Simulation summary

crystal	space group	theory	result
Bi$_{2}$Ca$_{3}$O$_{7}$	Cmc2$_{1}$, #36	DFT (r2SCAN)	spin polarisation of the current, negative for the minority spin 0.00 %; lowest plasma frequency of any direction 0.11 eV; highest plasma frequency of any direction 2.94 eV; resistivity times mean free path 41.2 10⁻¹⁶ Ω m²; resistivity times mean free path, along the best axis 20.8 10⁻¹⁶ Ω m²; root-mean-square Fermi velocity 3.37 10⁵ m/s
Se$_{4}$Ti$_{5}$	I4/m, #87	DFT (r2SCAN)	spin polarisation of the current, negative for the minority spin 0.00 %; lowest plasma frequency of any direction 1.40 eV; highest plasma frequency of any direction 1.45 eV; resistivity times mean free path 46.0 10⁻¹⁶ Ω m²; resistivity times mean free path, along the best axis 44.4 10⁻¹⁶ Ω m²; resistivity times mean free path, along the worst axis 49.8 10⁻¹⁶ Ω m²
CoIn$_{4}$	Im$\bar{3}$m, #229	r2SCAN+rVV10	spin polarisation of the current, negative for the minority spin 55 %; root-mean-square Fermi velocity 9.01 10⁵ m/s; lowest plasma frequency of any direction 6.58 eV; resistivity times mean free path 11.0 10⁻¹⁶ Ω m²; resistivity times mean free path, along the best axis 11.0 10⁻¹⁶ Ω m²; resistivity times mean free path, along the worst axis 11.0 10⁻¹⁶ Ω m²